First-principles data

Q: What does PBEsol+DMFT give for BaGa2Ni2 (C2/m, no. 12)?
A: The Sommerfeld constant is 8.255 mJ/(mol K²).

Q: What does PBEsol+DMFT give for Mn2W7 (P-3m1)?
A: The Sommerfeld constant is 63.792 mJ/(mol K²).

Q: What does PBEsol+DMFT give for C3Ta2V2 (P-1, no. 2)?
A: The Sommerfeld constant is 10.521 mJ/(mol K²).

Q: What does PBEsol+DMFT give for Co6Sn6Ti (P6/mmm, no. 191)?
A: The Sommerfeld constant is 41.52 mJ/(mol K²).